First-principles data

- FeSi$_{2}$O$_{6}$ (C2/c): r2SCAN+U+rVV10 44 component of the elastic stiffness tensor in Voigt notation 8.9 GPa, 55 component of the elastic stiffness tensor in Voigt notation 28.7 GPa, 66 component of the elastic stiffness tensor in Voigt notation 71.5 GPa, 15 component of the elastic stiffness tensor in Voigt notation -8.2 GPa, 25 component of the elastic stiffness tensor in Voigt notation -3.3 GPa, 35 component of the elastic stiffness tensor in Voigt notation -4.4 GPa